Computed values

Mg2Al3Sn (R-3m)
functional: r²SCAN
Re(ε) at 633 nm: -28
optical dielectric constant (imaginary part, 633 nm): 32

Mg2GaSn3 (P4/mmm)
functional: r²SCAN
average atomic basin volume of magnesium from Bader analysis: 7.9 Å^3
average atomic basin volume of gallium from Bader analysis: 21.4 Å^3
average atomic basin volume of tin from Bader analysis: 34.4 Å^3

RbKCuAuCl2Br4 (I-4m2)
functional: r²SCAN
mixing energy relative to Rb2CuAuCl2Br4 and K2CuAuCl2Br4 in the I4/mmm structure: 0.274 meV/atom

Zr5Te8 (C2/m)
functional: r2SCAN+rVV10
compression modulus: 52 GPa

Pd4Ag2ZnCd (P4/mmm)
functional: rMS-RPBEl
density of states within about 0.2 eV of the Fermi energy: 0.270 states/eV per atom

Hf2RhAu (C2/m)
functional: r²SCAN
elastic stiffness C11: 283 GPa
elastic stiffness C12: 130 GPa
elastic stiffness C13: 114 GPa
elastic stiffness C22: 191 GPa
elastic stiffness C23: 129 GPa
elastic stiffness C33: 277 GPa

Ni3AuN (Cmmm)
functional: r²SCAN
Ni 3d orbital occupancy per atom: 8.7
barycentre of the filled part of the Ni 3d band referenced to the Fermi energy: -1.73 eV
Au 5d orbital occupancy per atom: 9.7
barycentre of the filled part of the Au 5d band referenced to the Fermi energy: -4.50 eV
N 2p orbital occupancy per atom: 4.3
barycentre of the filled part of the N 2p band referenced to the Fermi energy: -6.68 eV

Sr5Ge2N6 (C2/c), H_i defect, atomic chemical potentials pinned by the products of host decomposition
functional: r2SCAN with HSE06 band edges
defect formation energy E^f for a mid-gap Fermi level: 0.43 eV